Computed values

Within DD-RSH-CAM, Va_Li in lithium calcium germanate (I-42m) (remark: further charges may be stable) is found to have a transition level above valence band (0/-1) of 2.38 eV and a transition level below conduction band (0/-1) of 5.81 eV.

Within HSE, Al_Ge in kyanite-type Al2GeO5 (site 2i at 0.31 0.29 0.67) (remark: further charges may be stable) is found to have a transition level above valence band (0/-1) of 0.98 eV and a transition level below conduction band (0/-1) of 5.06 eV.

Within r2SCAN with HSE06 band edges, F_O in α-alumina (R-3c) (remark: further charges may be stable) is found to have a transition level above valence band (+1/-1) of 7.68 eV and a transition level below conduction band (+1/-1) of 0.41 eV.

Within HSE, Mg on Bi's site in Bi6MgO8(SO4)2 (C2) (site 4c at 0.02 0 0.69) (remark: further charges may be stable) is found to have a transition level above valence band (0/-1) of 0.68 eV and a transition level below conduction band (0/-1) of 3.62 eV.

Li_Sr in Ra2Se3Sr (P-3m1) was studied in DD-RSH-CAM, where its transition level above valence band (+3/+2) equals 0.81 eV, its transition level below conduction band (+3/+2) equals 2.80 eV, its transition level above valence band (+2/-1) equals 0.85 eV and its transition level below conduction band (+2/-1) equals 2.75 eV.

Te_Sb in LaSbSrTe (R3m) was studied in HSE, where its transition level above valence band (+1/0) equals 0.90 eV and its transition level below conduction band (+1/0) equals 0.01 eV.

Within r2SCAN+rVV10 with HSE06 band edges, Na_i in KNaTe (Pnma) is found to have a transition level above valence band (+1/0) of 2.84 eV and a transition level below conduction band (+1/0) of 0.06 eV.

Within DD-RSH-CAM, Pd_Al in wurtzite aluminum nitride is found to have a transition level above valence band (-1/-2) of 4.22 eV, a transition level below conduction band (-1/-2) of 2.26 eV, a transition level above valence band (-2/-3) of 5.25 eV and a transition level below conduction band (-2/-3) of 1.22 eV.

Va_O in scandium vanadate (Cmcm) (site 8f at 0 0.24 0.04) was studied in HSE (remark: further charges may be stable), where its transition level above valence band (+2/+1) equals 2.03 eV and its transition level below conduction band (+2/+1) equals 2.60 eV.

Within DD-RSH-CAM, Li_Sr in FPSrZn (P4/nmm) is found to have a transition level above valence band (0/-1) of 0.05 eV and a transition level below conduction band (0/-1) of 2.20 eV.

Within r2SCAN with HSE06 band edges, In_Si in sinoite (disilicon dinitride oxide) (remark: further charges may be stable) is found to have a transition level above valence band (0/-1) of 1.46 eV and a transition level below conduction band (0/-1) of 5.15 eV.

Within r2SCAN with HSE06 band edges, O_i in CrVO4-type indium phosphate (remark: further charges may be stable) is found to have a transition level above valence band (0/-2) of 3.22 eV and a transition level below conduction band (0/-2) of 1.24 eV.

Within HSE, N_O in GaInO3 II (site 2b at 0 0 0.25) is found to have a transition level above valence band (+3/+2) of 0.71 eV, a transition level below conduction band (+3/+2) of 2.56 eV, a transition level above valence band (0/-1) of 2.73 eV and a transition level below conduction band (0/-1) of 0.55 eV.

Within r2SCAN with HSE06 band edges, Va_Zr in CaO8V2Zr (I-4m2) (remark: further charges may be stable) is found to have a transition level above valence band (-3/-4) of 2.22 eV and a transition level below conduction band (-3/-4) of 1.76 eV.

N_O in AsBiCa2O6 (Cmc2_1) (site 4a at 0 0.18 0.76) was studied in DD-RSH-CAM, where its transition level above valence band (+1/0) equals 0.89 eV, its transition level below conduction band (+1/0) equals 4.91 eV, its transition level above valence band (0/-1) equals 2.64 eV and its transition level below conduction band (0/-1) equals 3.16 eV.

Li_Ca in CaS4Y2 (Pnma) was studied in HSE, where its transition level above valence band (+1/-1) equals 0.37 eV and its transition level below conduction band (+1/-1) equals 2.09 eV.

Within DD-RSH-CAM, H_i in scheelite-type lanthanum arsenate is found to have a transition level above valence band (+1/-1) of 5.64 eV and a transition level below conduction band (+1/-1) of 2.39 eV.

N_O in NASICON NaO12P3Sn2 (R-3c) (site 36f at 0.02 0.21 0.19) was studied in r2SCAN with HSE06 band edges, where its transition level above valence band (+1/0) equals 1.14 eV, its transition level below conduction band (+1/0) equals 4.22 eV, its transition level above valence band (0/-1) equals 2.71 eV and its transition level below conduction band (0/-1) equals 2.65 eV.

Within r2SCAN with HSE06 band edges, interstitial H in Ba8In8O19 (Cm) is found to have a transition level above valence band (+1/-1) of 1.82 eV.

The (H_i + O_i) complex in ordered Hf0.5Zr0.5O2 (Pc) (an ordered alloy) was studied in PBE0, where its transition level above valence band (+1/-1) equals 2.36 eV and its transition level above valence band (-1/-3) equals 4.59 eV.

Within DD-RSH-CAM, O_i in FK3O4Se (I4/mcm) is found to have a transition level above valence band (-1/-2) of 7.23 eV and a transition level below conduction band (-1/-2) of 2.37 eV.

Within r2SCAN with HSE06 band edges, S_F in orthorhombic barium fluoride (site 4c at 0.47 0.25 0.83) (remark: further charges may be stable) is found to have a transition level above valence band (0/-1) of 4.37 eV and a transition level below conduction band (0/-1) of 4.75 eV.

Within r2SCAN+rVV10 with HSE06 band edges, Ta_i in galena (lead sulfide) (remark: further charges may be stable) is found to have a transition level above valence band (+5/+4) of 0.78 eV, a transition level below conduction band (+5/+4) of 0.03 eV, a transition level above valence band (+4/+3) of 0.79 eV, a transition level below conduction band (+4/+3) of 0.02 eV, a transition level above valence band (+3/+2) of 0.80 eV and a transition level below conduction band (+3/+2) of 0.01 eV.

Within r2SCAN with HSE06 band edges, Si_i in coesite (silica) is found to have a transition level above valence band (+1/0) of 4.19 eV, a transition level below conduction band (+1/0) of 3.52 eV, a transition level above valence band (0/-1) of 6.15 eV, a transition level below conduction band (0/-1) of 1.56 eV, a transition level above valence band (-1/-2) of 6.80 eV and a transition level below conduction band (-1/-2) of 0.91 eV.